Computed values

* Hf3TiO8 [P-1]: r2SCAN shifted to the HSE06 gap refractive index at long wavelengths 2.15, electronic permittivity 4.61, refractive index at 589 nm 2.20, birefringence at long wavelengths 0.083, birefringence at 589 nm 0.093, Abbe number 34
* Ag2MnGeS4 [I-4]: r2SCAN shifted to the HSE06 gap refractive index at long wavelengths 2.47, electronic permittivity 6.09, refractive index at 589 nm 2.70, birefringence at long wavelengths 0.026, birefringence at 589 nm 0.020, onset of direct absorption at 1 per μm 2.35 eV
* Ba2AgUO6 [C2/m]: r2SCAN shifted to the HSE06 gap refractive index at long wavelengths 2.39, electronic permittivity 5.70, birefringence at long wavelengths 0.477, birefringence at 589 nm 1.373, onset of direct absorption at 1 per μm 1.89 eV
* Ag8SF6 [R-3]: r2SCAN shifted to the HSE06 gap refractive index at long wavelengths 2.32, electronic permittivity 5.39, refractive index at 589 nm 2.49, birefringence at long wavelengths 0.079, birefringence at 589 nm 0.346, onset of direct absorption at 1 per μm 1.31 eV
* KCoRhSe3 [P2_1/m]: r2SCAN shifted to the HSE06 gap refractive index at long wavelengths 2.93, electronic permittivity 8.57, refractive index at 589 nm 3.32, birefringence at long wavelengths 0.638, birefringence at 589 nm 0.954, onset of direct absorption at 1 per μm 1.94 eV
* Sm6IrO12 [R-3]: r2SCAN shifted to the HSE06 gap refractive index at long wavelengths 2.23, electronic permittivity 4.96, refractive index at 589 nm 2.54, birefringence at long wavelengths 0.045, birefringence at 589 nm 0.054, onset of direct absorption at 1 per μm 2.23 eV
* Tl2TcBr2Cl4 [I4/mmm]: r2SCAN+rVV10 shifted to the HSE06 gap refractive index at long wavelengths 2.20, electronic permittivity 4.84, refractive index at 589 nm 2.32, birefringence at long wavelengths 0.038, birefringence at 589 nm 0.064, Abbe number 11
* CoCl2·6H2O [C2/m]: r2SCAN+U+rVV10 shifted to the HSE06 gap refractive index at long wavelengths 1.58, electronic permittivity 2.50, refractive index at 589 nm 1.60, birefringence at long wavelengths 0.064, birefringence at 589 nm 0.067, Abbe number 58 [measured: refractive index 1.55 (albrittonite, at 589 nm, middle principal value)]
* Rb3Sr2NpS6 [C2/m]: r2SCAN+rVV10 shifted to the HSE06 gap refractive index at long wavelengths 2.10, electronic permittivity 4.42, refractive index at 589 nm 2.26, birefringence at long wavelengths 0.077, birefringence at 589 nm 0.137, onset of direct absorption at 1 per μm 2.59 eV
* Rb2NaTl3Br6 [C2/m]: r2SCAN+rVV10 shifted to the HSE06 gap refractive index at long wavelengths 1.90, electronic permittivity 3.60, refractive index at 589 nm 1.96, birefringence at long wavelengths 0.008, birefringence at 589 nm 0.010, Abbe number 21
* TiSn9O20 [C2/m]: r2SCAN shifted to the HSE06 gap refractive index at long wavelengths 1.98, electronic permittivity 3.93, refractive index at 589 nm 2.03, birefringence at long wavelengths 0.104, birefringence at 589 nm 0.105, Abbe number 29
* RhSbO4 [P21/c]: r2SCAN shifted to the HSE06 gap refractive index at long wavelengths 2.34, electronic permittivity 5.50, refractive index at 589 nm 2.48, birefringence at long wavelengths 0.189, birefringence at 589 nm 0.203, onset of direct absorption at 1 per μm 2.55 eV
* SrPtS3 [Pnma]: r2SCAN shifted to the HSE06 gap refractive index at long wavelengths 3.20, electronic permittivity 10.2, refractive index at 589 nm 4.75, birefringence at long wavelengths 0.586, birefringence at 589 nm 1.987, onset of direct absorption at 1 per μm 2.00 eV
* CsTm5Te8 [C2/m]: r2SCAN+rVV10 shifted to the HSE06 gap refractive index at long wavelengths 2.73, electronic permittivity 7.43, refractive index at 589 nm 3.18, birefringence at long wavelengths 0.109, birefringence at 589 nm 0.207, onset of direct absorption at 1 per μm 1.88 eV
* BeIn2Se4 [I-42m]: r2SCAN+rVV10 shifted to the HSE06 gap refractive index at long wavelengths 2.58, electronic permittivity 6.64, refractive index at 589 nm 2.88, birefringence at long wavelengths 0.051, birefringence at 589 nm 0.001, onset of direct absorption at 1 per μm 2.04 eV
* KNb3O8 (potassium triniobate) [Cmcm]: r2SCAN shifted to the HSE06 gap refractive index at long wavelengths 1.99, electronic permittivity 3.97, refractive index at 589 nm 2.04, birefringence at long wavelengths 0.094, birefringence at 589 nm 0.098, Abbe number 27
* C12H11Br2NO4 [P-1]: r2SCAN+rVV10 shifted to the HSE06 gap refractive index at long wavelengths 1.74, electronic permittivity 3.03, refractive index at 589 nm 1.78, birefringence at long wavelengths 0.279, birefringence at 589 nm 0.312, Abbe number 26
* C15H12N2O2S [P2_1]: r2SCAN+rVV10 shifted to the HSE06 gap refractive index at long wavelengths 1.85, electronic permittivity 3.43, refractive index at 589 nm 1.92, birefringence at long wavelengths 0.283, birefringence at 589 nm 0.337, Abbe number 16
* SrThN2 [R-3m]: r2SCAN shifted to the HSE06 gap refractive index at long wavelengths 2.51, electronic permittivity 6.31, refractive index at 589 nm 2.88, birefringence at long wavelengths 0.145, birefringence at 589 nm 0.333, onset of direct absorption at 1 per μm 2.01 eV
* CrVSe4 [P-6m2]: r2SCAN+rVV10 shifted to the HSE06 gap refractive index at long wavelengths 4.53, electronic permittivity 20.5, refractive index at 589 nm 3.81, birefringence at long wavelengths 1.742, birefringence at 589 nm 0.680, onset of direct absorption at 1 per μm 0.59 eV
* Tl2SeBr6 [I4/m]: r2SCAN+rVV10 shifted to the HSE06 gap refractive index at long wavelengths 2.58, electronic permittivity 6.66, refractive index at 589 nm 2.93, birefringence at long wavelengths 0.002, birefringence at 589 nm 0.011, onset of direct absorption at 1 per μm 2.62 eV
* LaPaN2Te [I4mm]: r2SCAN shifted to the HSE06 gap refractive index at long wavelengths 3.01, electronic permittivity 9.06, refractive index at 589 nm 3.54, birefringence at long wavelengths 0.210, birefringence at 589 nm 0.447, onset of direct absorption at 1 per μm 2.11 eV
* C18H16Cl2 [P-1]: r2SCAN+rVV10 shifted to the HSE06 gap refractive index at long wavelengths 1.84, electronic permittivity 3.37, refractive index at 589 nm 1.90, birefringence at long wavelengths 0.333, birefringence at 589 nm 0.409, Abbe number 18
* UHBr2 [P63/mmc]: r2SCAN+rVV10 shifted to the HSE06 gap refractive index at long wavelengths 2.17, electronic permittivity 4.73, refractive index at 589 nm 2.38, birefringence at long wavelengths 0.188, birefringence at 589 nm 0.391, onset of direct absorption at 1 per μm 2.24 eV
* DyYCu2O2Se2 [P4mm]: r2SCAN shifted to the HSE06 gap refractive index at long wavelengths 2.58, electronic permittivity 6.67, refractive index at 589 nm 2.76, birefringence at long wavelengths 0.086, birefringence at 589 nm 0.141, onset of direct absorption at 1 per μm 2.46 eV
* RbCoTeO6 [P312]: r2SCAN+U shifted to the HSE06 gap refractive index at long wavelengths 2.19, electronic permittivity 4.81, refractive index at 589 nm 2.56, birefringence at long wavelengths 0.267, birefringence at 589 nm 0.509, onset of direct absorption at 1 per μm 2.22 eV
* Mg3Ti2O7 [Cmc2_1]: r2SCAN shifted to the HSE06 gap refractive index at long wavelengths 2.08, electronic permittivity 4.33, refractive index at 589 nm 2.14, birefringence at long wavelengths 0.020, birefringence at 589 nm 0.020, Abbe number 24
* Tl2InBr3 [R-3c]: r2SCAN+rVV10 shifted to the HSE06 gap refractive index at long wavelengths 2.29, electronic permittivity 5.25, refractive index at 589 nm 2.49, birefringence at long wavelengths 0.146, birefringence at 589 nm 0.200, onset of direct absorption at 1 per μm 2.01 eV
* In3SCl7 [P3m1]: r2SCAN+rVV10 shifted to the HSE06 gap refractive index at long wavelengths 1.93, electronic permittivity 3.72, refractive index at 589 nm 1.98, birefringence at long wavelengths 0.038, birefringence at 589 nm 0.041, Abbe number 27
* TiVO3 [R-3]: r2SCAN+U shifted to the HSE06 gap refractive index at long wavelengths 2.80, electronic permittivity 7.82, refractive index at 589 nm 4.30, birefringence at long wavelengths 0.113, birefringence at 589 nm 1.233, onset of direct absorption at 1 per μm 1.91 eV
* C20H22N2O10S2Zn [C2/m]: r2SCAN+rVV10 shifted to the HSE06 gap refractive index at long wavelengths 1.78, electronic permittivity 3.17, refractive index at 589 nm 1.84, birefringence at long wavelengths 0.388, birefringence at 589 nm 0.455, Abbe number 17
* Ba2SrMoO6 [I4/m]: r2SCAN shifted to the HSE06 gap refractive index at long wavelengths 2.12, electronic permittivity 4.48, refractive index at 589 nm 2.19, birefringence at long wavelengths 0.010, birefringence at 589 nm 0.008, Abbe number 19